{"compound": "Rb₃GeCl₇", "space_group": "P4/mbm, tetragonal", "method": "HSE", "calculated bandgap energy [eV]": 3.49}